Calculated properties

## alpha-MnMoO4-type CrVO₄ (C2/m, #12)
r2SCAN+U results
capacity on filling it with Li: 154 mAh/g